{"compound": "CuEuTeF", "space_group": "P4/nmm, #129", "method": "r²SCAN", "size of the spin moment per europium atom with spin-orbit interaction included [Bohr magnetons]": 6.73, "total spin moment M_spin with spin–orbit coupling (SOC) [μB per formula unit]": 6.98}
{"compound": "CuTl₂Cl₃F", "space_group": "Immm, #71", "method": "r2SCAN+U", "size of the spin moment per copper atom with spin-orbit interaction included [Bohr magnetons]": 0.70}
{"compound": "TaCo3Ga2", "space_group": "P-3m1", "method": "r²SCAN", "size of the spin moment per tantalum atom with spin-orbit interaction included [Bohr magnetons]": 0.16, "size of the spin moment per cobalt atom with spin-orbit interaction included [Bohr magnetons]": 0.89, "total spin moment M_spin with spin–orbit coupling (SOC) [μB per formula unit]": 2.06}
{"compound": "Gd₂CuS₂O₁₄Te₂", "space_group": "P-1, #2", "method": "r²SCAN", "size of the spin moment per gadolinium atom with spin-orbit interaction included [Bohr magnetons]": 6.84, "size of the spin moment per copper atom with spin-orbit interaction included [Bohr magnetons]": 0.69}
{"compound": "Ba2PdOsO6", "space_group": "C2/m", "method": "r²SCAN", "size of the spin moment per osmium atom with spin-orbit interaction included [Bohr magnetons]": 0.73}
{"compound": "UCo6Ge6", "space_group": "P6/mmm", "method": "r²SCAN", "size of the spin moment per uranium atom with spin-orbit interaction included [Bohr magnetons]": 1.73, "total spin moment M_spin with spin–orbit coupling (SOC) [μB per formula unit]": 3.08}
{"compound": "Np₃NiK₂O₁₂", "space_group": "C2/m, #12", "method": "r²SCAN", "size of the spin moment per nickel atom with spin-orbit interaction included [Bohr magnetons]": 1.58, "total spin moment M_spin with spin–orbit coupling (SOC) [μB per formula unit]": 2.95}
{"compound": "FeNb₄Ta₅", "space_group": "P4/mmm, #123", "method": "r²SCAN", "size of the spin moment per iron atom with spin-orbit interaction included [Bohr magnetons]": 1.94}
{"compound": "Cs2CuHgCl6", "space_group": "I4/mmm", "method": "r2SCAN+U+rVV10", "size of the spin moment per copper atom with spin-orbit interaction included [Bohr magnetons]": 0.54}
{"compound": "Sn₄NbTa", "space_group": "I4/mcm, #140", "method": "r²SCAN", "size of the spin moment per tantalum atom with spin-orbit interaction included [Bohr magnetons]": 0.27, "total spin moment M_spin with spin–orbit coupling (SOC) [μB per formula unit]": 0.28}
{"compound": "FeHfTaO6", "space_group": "P42nm", "method": "r2SCAN+U", "size of the spin moment per iron atom with spin-orbit interaction included [Bohr magnetons]": 4.05}
{"compound": "RbTlFeCl4", "space_group": "P-1", "method": "r2SCAN+U+rVV10", "size of the spin moment per iron atom with spin-orbit interaction included [Bohr magnetons]": 3.46}
{"compound": "SnNpLi₂Cl₈", "space_group": "P-1, #2", "method": "r2SCAN+U", "size of the spin moment per neptunium atom with spin-orbit interaction included [Bohr magnetons]": 2.73, "total spin moment M_spin with spin–orbit coupling (SOC) [μB per formula unit]": 2.88}